First-principles data

crystal; symmetry; case; functional; remark; result; observed
Ga2MnTi3C2; P3m1, No. 156; -; r2SCAN meta-GGA; -; largest sphere-integrated spin magnetic moment 2.36 μ_B; -
Sc2S; P4/nmm; +1.5% biaxial strain in the (100) plane, other dimensions held; PET-OMat-S (machine-learned potential); -; wavenumber of the lowest-lying optical phonon at the Brillouin zone centre (negative if imaginary) 88.24 1/cm; -
Au6RhMg2; C2/m, No. 12; -; r2SCAN meta-GGA; -; "real dielectric function ε1(633 nm) -8.5; imaginary part of the dielectric function at 633 nm 21"; -
KPrS2O8; P-1, No. 2; -; r2SCAN meta-GGA; -; "hole eff. mass (6° from a) 5.3 m₀; effective mass of holes at an angle of 14° to [01−1] 48 m₀"; -
ordered Ba0.5Sr0.5MgSn; P-3m1, No. 164; -; r2SCAN meta-GGA; -; "400–700 nm absorption cross section per volume of a sphere in water in the small-particle limit 16 μm²/μm³; 700–1350 nm absorption cross section per volume of a sphere in water in the small-particle limit 2.6 μm²/μm³"; -
BaSeS; Cmcm, No. 63; -; DFT-LDA; -; volume 28.4 Å³/atom; -
Mg3NiPt2In3; P-62m; -; r2SCAN meta-GGA; -; "EFG tensor eigenvalue Vzz for Mg 0.92 ×10²¹ V/m²; Mg-site field-gradient asymmetry parameter 0.96; magnitude of the Mg quadrupole coupling constant 4.42 MHz; position of the highest-frequency peak in the magnesium NQR spectrum 1.18 MHz; EFG tensor eigenvalue Vzz for Ni 3.10 ×10²¹ V/m²; Ni-site field-gradient asymmetry parameter 0.00"; -
AlAuTa; P63/mmc, No. 194; -; DFT-LDA; -; D(E) averaged from about 0.2 eV below to about 0.2 eV above EF 0.664 states/eV per atom; -
MnOSe; Pnma, No. 62; temp. 300 K; r²SCAN+rVV10; -; "third-order force as a percentage of the second-order force for classical thermal displacements 18; 100 × τ_4ph⁻¹/τ_total⁻¹ for heat-carrying modes 4; off-diagonal contribution to lattice thermal conductivity in percent 0.00"; -
Na3SiO3(OH)·H2O; P21/c, No. 14; -; r2SCAN meta-GGA; -; electron band mass 0.48 m₀; -
AgCd; Pm-3m; -; r2SCAN meta-GGA; -; "ħω_p 9.29 eV; r.m.s. Fermi speed 15.8 ×10⁵ m/s; ρ0λ product 9.08 ×10⁻¹⁶ Ω m²"; -
rubidium metasilicate; P63/m, No. 176; -; HSE06 hybrid DFT; -; "computed direct band gap 3.60 eV; computed electronic band gap Eg with SOC included 3.60 eV"; -
Na2AuCoO4; Amm2; neutral O interstitial, 32-atom cell, from the pure elements; DFT (PBEsol); "not the ground state; doubtful"; E_form -0.33 eV; -
AlRhRuY2; Imm2, No. 44; -; r2SCAN meta-GGA; -; formation energy -0.73 eV/atom; -
ordered TaW0.5Mo0.5; P4/mmm, No. 123; -; PET-MAD-S 1.6 (machine-learned potential); -; "G_VRH 64.89 GPa; polycrystalline Young's modulus (Hill) 174.1 GPa; elastic stiffness c11 272.4 GPa; elastic stiffness c12 136.8 GPa; elastic stiffness c13 137.8 GPa; elastic stiffness c33 273.8 GPa"; -
AuY4S2; Cmcm, No. 63; -; r2SCAN meta-GGA; -; "Im ε_inter at ħω = 3 eV 6.7; Im ε_inter at ħω = 5 eV 6.3"; -
Sr2GdCu2RuO8; P4/mmm; -; r2SCAN meta-GGA; -; "elastic constant C11 324 GPa; elastic constant C12 129 GPa; elastic constant C13 77.8 GPa; elastic constant C33 193 GPa; elastic constant C44 51.5 GPa; elastic constant C66 102 GPa"; -
AgKH2; I-42d, No. 122; -; r²SCAN shifted to the HSE06 gap; -; "static index of refraction (electronic only) 2.08; electronic contribution to the dielectric constant 4.31; refractive index n (λ = 589 nm) 2.18; long-wavelength Δn 0.003; Δn at 589 nm 0.001; Abbe value 13"; -
LiLuF4; I41/a; at 300 K; r2SCAN meta-GGA; -; "phonon thermal conductivity along the a axis 5.0 W/mK; κL along b 5.0 W/mK; phonon thermal conductivity parallel to c 6.0 W/mK"; thermal conductivity = 5 W/(m K) (in the basal plane, 300 K), thermal conductivity = 6.3 W/(m K) (single crystal, along c, 298 K, laser flash)
schreibersite (triiron phosphide); -; -; r2SCAN meta-GGA; -; "PDOS(EF) of iron 3d orbitals per eV per atom of Fe 0.52; PDOS(EF) of phosphorus 3p orbitals per eV per atom of P 0.18"; -
ordered GeSe0.5S0.5; R3m, No. 160; n-type carriers; HSE06 with spin–orbit coupling; -; "(PF/τ)_max (300 K) 16 ×10¹⁰ W/(m K² s); (PF/τ)_max (600 K) 41 ×10¹⁰ W/(m K² s); (PF/τ)_max (900 K) 70 ×10¹⁰ W/(m K² s)"; -
PbAlO4B; Pnma, No. 62; -; r2SCAN meta-GGA; -; "m*h,∥c 0.77 m₀; mh* (∥ b) 1.6 m₀; a-axis hole mass mh,a 2.3 m₀"; -
ordered In0.5Ga0.5F2; C2/c, No. 15; -; r2SCAN meta-GGA; -; formation energy -2.53 eV/atom; -
P63/mmc ZrNi3(0001) on F-43m InSb(111)A; -; -; r²SCAN+rVV10; this method failed a lab check: work of separation; work of separation per unit area 2.17 J m⁻²; -